| crystal | symmetry | method | result |
|---|---|---|---|
| RbMgInBi2 | #119 | r2SCAN+rVV10 | ΔE_hull 0.0 meV/atom; cohesive energy (E_coh) 2.51 eV atom⁻¹; DOS at the Fermi level 0.007 per eV per atom; band-structure Sommerfeld coefficient γ_band 0.080 mJ/(mol K²); mass per unit volume 6.24 g/cm³; DFT+SOC formation energy -0.418 eV atom⁻¹ |
| AgZr6N4 | Cmcm | r2SCAN | ΔE_hull 37 meV/atom; cohesive energy (E_coh) 6.54 eV atom⁻¹; DOS at the Fermi level 0.39 per eV per atom; band-structure Sommerfeld coefficient γ_band 10.2 mJ/(mol K²); mass per unit volume 7.36 g/cm³ |